Simulation summary

At the r2SCAN level, Rb3Cu8Se6 (C2/m, no. 12) shows an energy above hull (E_hull) of 17 meV/atom, an E_coh per atom of 3.41 eV atom⁻¹, a N(EF) of 0.32 per eV per atom, a γ_band of 12.9 mJ/(mol K²) and a density of 5.69 g/cm^3.

According to r2SCAN, Ag2Cr2USe6 (C2/m, no. 12) has an energy above hull (E_hull) of 17 meV/atom, an E_coh per atom of 3.87 eV atom⁻¹, a N(EF) of 0.25 per eV per atom, a γ_band of 6.4 mJ/(mol K²), a density of 6.86 g/cm^3 and a ΔHf (incl. SOC) of -0.836 eV atom⁻¹.

At the r2SCAN level, SrLaAgGe (F-43m, no. 216) shows an energy above hull (E_hull) of 106 meV/atom, an E_coh per atom of 3.67 eV atom⁻¹, a N(EF) of 0.18 per eV per atom, a γ_band of 1.72 mJ/(mol K²) and a density of 6.11 g/cm^3.

At the r2SCAN level, Ag3Al5 (C2/m, no. 12) shows an energy above hull (E_hull) of 36 meV/atom, an E_coh per atom of 3.32 eV atom⁻¹, a N(EF) of 0.31 per eV per atom, a γ_band of 5.84 mJ/(mol K²) and a density of 5.80 g/cm^3.

At the r2SCAN level, FePd3Zn2 (P4/mmm, no. 123) shows an energy above hull (E_hull) of 22 meV/atom, an E_coh per atom of 3.74 eV atom⁻¹, a N(EF) of 0.45 per eV per atom, a γ_band of 6.36 mJ/(mol K²) and a density of 10.09 g/cm^3.

According to r2SCAN, La2Ga2Sn (Cmcm) has an energy above hull (E_hull) of 20 meV/atom, an E_coh per atom of 4.20 eV atom⁻¹, a N(EF) of 0.35 per eV per atom, a γ_band of 4.20 mJ/(mol K²), a density of 6.56 g/cm^3 and a ΔHf (incl. SOC) of -0.842 eV atom⁻¹.

According to r2SCAN+rVV10, La4PSe3 (I4/mmm, no. 139) has an energy above hull (E_hull) of 11 meV/atom, an E_coh per atom of 5.77 eV atom⁻¹, a N(EF) of 0.48 per eV per atom, a γ_band of 9.04 mJ/(mol K²) and a density of 6.12 g/cm^3.

According to r2SCAN, Pd6PtZn (P4/mmm) has an energy above hull (E_hull) of 22 meV/atom, an E_coh per atom of 4.15 eV atom⁻¹, a N(EF) of 1.32 per eV per atom, a γ_band of 24.80 mJ/(mol K²), a density of 12.63 g/cm^3 and a ΔHf (incl. SOC) of -0.181 eV atom⁻¹.

According to r2SCAN, Co3S8 (R-3, no. 148) has an energy above hull (E_hull) of 14 meV/atom, an E_coh per atom of 3.80 eV atom⁻¹, a N(EF) of 0.18 per eV per atom, a γ_band of 4.7 mJ/(mol K²) and a density of 4.36 g/cm^3.

At the r2SCAN level, Sc2ZnSb (Amm2, no. 38) shows an energy above hull (E_hull) of 86 meV/atom, an E_coh per atom of 3.71 eV atom⁻¹, a N(EF) of 0.67 per eV per atom, a γ_band of 6.32 mJ/(mol K²), a density of 5.35 g/cm^3 and a ΔHf (incl. SOC) of -0.693 eV atom⁻¹.

According to r2SCAN, PdCuAu14 (P4/mmm) has an energy above hull (E_hull) of 6 meV/atom, an E_coh per atom of 3.52 eV atom⁻¹, a N(EF) of 0.28 per eV per atom, a γ_band of 10.4 mJ/(mol K²), a density of 17.83 g/cm^3 and a ΔHf (incl. SOC) of -0.030 eV atom⁻¹.

At the r2SCAN level, HfZrTiNi2Pd2As4 (Pm, no. 6) shows an energy above hull (E_hull) of 21 meV/atom, an E_coh per atom of 4.98 eV atom⁻¹, a N(EF) of 0.11 per eV per atom, a γ_band of 2.9 mJ/(mol K²), a density of 8.62 g/cm^3 and a ΔHf (incl. SOC) of -0.820 eV atom⁻¹.